Simulation summary

With HSE06 fit to orders, we obtain for MnFeSc₂O₆ (P31m) (transition: either) a Weiss temperature θ from exchange constants fitted to HSE06 spin-configuration energies of -781 K.